Computed values

[r2SCAN] Rb2PdS2 (Immm): unit cell volume = 264.9 Å³, number of formula units Z = 2, volume per atom = 26.49 Å³
[MACE-MPA-0 (machine-learned potential)] Nb3VC2 (P3m1): unit cell volume = 79.95 Å³, number of formula units Z = 1
[r2SCAN+rVV10] CsMn2AsPo (#12): unit cell volume (20 atoms) = 592.2 Å³, volume per atom = 29.61 Å³
[r2SCAN] NiCo2HfO6 (R3): unit cell volume (hexagonal axes, 30 atoms) = 299.8 Å³, volume per atom = 9.992 Å³
[PET-MAD-S 1.6 (machine-learned potential)] ScAlGe (#129): unit cell volume = 108.1 Å³, number of formula units Z = 2
[r2SCAN] AuCu3-type YbPd3: unit cell volume = 67.68 Å³, number of formula units Z = 1, volume per atom = 16.92 Å³
[r2SCAN+rVV10] Mg9Bi8 (R3m): unit cell volume (hexagonal axes) = 1483 Å³, number of formula units Z = 3
[r2SCAN] In13C2 (#166): unit cell volume (hexagonal axes, 45 atoms) = 1279 Å³, volume per atom = 28.43 Å³
[LDA] bismuth(III) bromide (#14): unit cell volume = 535.4 Å³, number of formula units Z = 4
[r2SCAN+rVV10] La4BiTe3 (#139): unit cell volume = 550.2 Å³, number of formula units Z = 2
[r2SCAN] MgV2H7 (#139): unit cell volume (Z = 2) = 128.2 Å³
[PBE+D3] CdSrF2I2 (#166): unit cell volume (hexagonal axes, 18 atoms) = 491.2 Å³
[r2SCAN] CaLaPtGa (#38): unit cell volume (Z = 2) = 204.7 Å³, volume per atom = 25.59 Å³
[PBE] In4As3P (P-43m): unit cell volume = 228.9 Å³, number of formula units Z = 1, volume per atom = 28.62 Å³
[r2SCAN] Zr5S2 (#15): unit cell volume (Z = 4) = 549.9 Å³, volume per atom = 19.64 Å³
[SCAN+rVV10] In3GaS4Te2 (P1): unit cell volume = 288.6 Å³, number of formula units Z = 1
[r2SCAN] Mn2FeS3 (#119): unit cell volume = 246.0 Å³, number of formula units Z = 2, volume per atom = 20.50 Å³
[AM05] RuPt (#123): unit cell volume (2 atoms) = 28.10 Å³, volume per atom = 14.05 Å³
[r2SCAN] RhCu3H (#74): unit cell volume (20 atoms) = 205.4 Å³
[PET-OMat-S (machine-learned potential)] Co3PdSi4 (#146): unit cell volume (hexagonal axes, Z = 3) = 280.5 Å³
[HSE06] Sn5Si2C (P3m1): unit cell volume (Z = 1) = 207.7 Å³
[mBEEF] NiAs-type cobaltous sulfide (#194): unit cell volume (Z = 2) = 49.15 Å³, volume per atom = 12.29 Å³
[HSE06] stannite Cu2CdSnSe4 (I-42m): unit cell volume (16 atoms) = 397.2 Å³
[r2SCAN+rVV10] MoMnIr6 (#187): unit cell volume (8 atoms) = 112.5 Å³, volume per atom = 14.06 Å³
[PET-OMat-S (machine-learned potential)] ScInAl2N4 (#8): unit cell volume = 167.7 Å³, number of formula units Z = 2
[PBEsol] platinum: unit cell volume (4 atoms) = 60.05 Å³
[r2SCAN-L] Pd3WSe5 (#146): unit cell volume (hexagonal axes, Z = 3) = 529.7 Å³, volume per atom = 19.62 Å³
[WC] NaLiBi2O6 (#155): unit cell volume (hexagonal axes, 30 atoms) = 387.0 Å³, volume per atom = 12.90 Å³
[PBEsol] ScTaO4 (P-4m2): unit cell volume = 62.54 Å³, number of atoms in the cell = 6
[r2SCAN] Li3AgO2 (Ibam): unit cell volume (24 atoms) = 250.3 Å³
[SevenNet-l3i5 (machine-learned potential)] Fe2ZrSi2 (#139): unit cell volume (10 atoms) = 138.2 Å³
[LDA] InAl2Ga2Sb5 (#44): unit cell volume = 578.8 Å³, number of formula units Z = 2